{"formula": "AsMn3", "sg": "Pm-3n", "xc": "HSE06", "theoretical band gap E_g [eV]": 0.0}
{"formula": "PdP4", "sg": "C2/c", "xc": "HSE06", "theoretical band gap E_g [eV]": 0.0}
{"formula": "ordered InAs0.75P0.25", "sg": "P-43m", "xc": "HSE06", "theoretical band gap E_g [eV]": 0.7}
{"formula": "Ru2Tb5Te2", "sg": "Cmce", "xc": "HSE06", "remark": "4f levels left out", "theoretical band gap E_g [eV]": 0.0}
{"formula": "N2O", "sg": "Pnma", "case": "+3.38% [001]/[100] shear strain", "xc": "HSE06+D3", "theoretical band gap E_g [eV]": 7.6}
{"formula": "C12H26O2", "sg": "P21/c", "xc": "r2SCAN+rVV10", "theoretical band gap E_g [eV]": 6.2}
{"formula": "Au6InSb", "sg": "Pmm2", "case": "-3% [100] uniaxial strain", "xc": "HSE06", "theoretical band gap E_g [eV]": 0.0}
{"formula": "AlSiTe3", "sg": "C2/m", "case": "+1.5% biaxial strain in the (001) plane", "xc": "HSE06", "theoretical band gap E_g [eV]": 1.7}
{"formula": "Ga2Mg3Rh", "sg": "Immm", "xc": "mTASK", "theoretical band gap E_g [eV]": 0.0}
{"formula": "FeSnF6", "sg": "C2/m", "xc": "r2SCAN+U", "theoretical band gap E_g [eV]": 1.9}
{"formula": "(NH4)2HAsO4", "sg": "P21/c", "xc": "HSE06", "theoretical band gap E_g [eV]": 6.1}
{"formula": "Sr3CaB8O16", "sg": "P2", "xc": "G0W0 with spin-orbit coupling", "theoretical band gap E_g [eV]": 8.2}
{"formula": "ThNiSnH2", "sg": "P63/mmc", "xc": "HSE06", "theoretical band gap E_g [eV]": 0.0}
{"formula": "F6Li2Te", "sg": "P-31m", "case": "(11-20) slab, 10.1 Å slab", "xc": "HSEsol", "theoretical band gap E_g [eV]": 6.0}
{"formula": "LiGdCu8Sb6F48", "sg": "Fm-3m", "xc": "HSE06", "theoretical band gap E_g [eV]": 1.0}
{"formula": "AgSn2", "sg": "Fm-3m", "case": "at the lattice parameters of CuSn2", "xc": "HISS", "theoretical band gap E_g [eV]": 0.0}
{"formula": "Cs2AgInCl6 double perovskite", "sg": "Fm-3m", "xc": "PBEsol", "theoretical band gap E_g [eV]": 0.8}
{"formula": "ordered Mg0.5Zn0.5Fe2O4", "sg": "R3m", "xc": "HSE06", "theoretical band gap E_g [eV]": 2.6}
{"formula": "Cu3Ge2Nb2O12", "sg": "C2/m", "xc": "r2SCAN+U", "theoretical band gap E_g [eV]": 1.8}
{"formula": "KLi2AsBr6", "sg": "R-3", "xc": "HSE06", "theoretical band gap E_g [eV]": 3.9}
{"formula": "AlGa5P4Sb2", "sg": "P3m1", "xc": "r2SCAN0", "theoretical band gap E_g [eV]": 1.2}
{"formula": "Cu3Mo2Pt6W", "sg": "Cmmm", "case": "biaxially strained by +1% in the (001) plane", "xc": "HISS", "theoretical band gap E_g [eV]": 0.0}
{"formula": "NbSbTi", "sg": "I4mm", "xc": "r2SCAN+SOC", "theoretical band gap E_g [eV]": 0.0}
{"formula": "C3HfNbTa", "sg": "P3m1", "case": "ε_biax = +2.4% in the (11-20) plane, all other strains zero", "xc": "HSEsol+SOC", "theoretical band gap E_g [eV]": 0.0}
{"formula": "Cd2Zn2Se3Te", "sg": "C2", "case": "+0.5% biaxial strain in the (001) plane", "xc": "B1WC", "theoretical band gap E_g [eV]": 1.5}
{"formula": "In2Ga3P4Sb", "sg": "R3m", "case": "+0.8% biaxial strain in the (0001) plane", "xc": "PBEsol", "theoretical band gap E_g [eV]": 0.0}
{"formula": "Bi3LuO6", "sg": "R-3", "xc": "GW (G0W0 from r2SCAN)", "theoretical band gap E_g [eV]": 3.7}
{"formula": "AsBi", "sg": "C2/m", "xc": "PBEsol", "theoretical band gap E_g [eV]": 0.0}
{"formula": "CdIrO6Te", "sg": "P-31c", "xc": "HSE06", "theoretical band gap E_g [eV]": 1.5}
{"formula": "Bi2O6Te", "sg": "Cmce", "case": "-1% [010] uniaxial strain", "xc": "EV93", "theoretical band gap E_g [eV]": 1.8}
{"formula": "EuH8La2", "sg": "Immm", "xc": "r2SCAN", "theoretical band gap E_g [eV]": 0.0}
{"formula": "AlH5C6OCl2", "sg": "P-1", "xc": "HSE06", "theoretical band gap E_g [eV]": 4.7}